At the BEEF-vdW against the same mixture relaxed again level, HfTe3 (P21/m) (compare: mixture) shows a reaction energy for formation from competing phases with the BEEF-vdW functional of 26 meV atom⁻¹.